DFT results

Formula, Space group, System, Theory, Softest optical mode frequency at q = 0 (negative if unstable) [cm⁻¹]
AgHS, Aem2, -1.5% biaxial strain in the (100) plane, rVV10, 48.68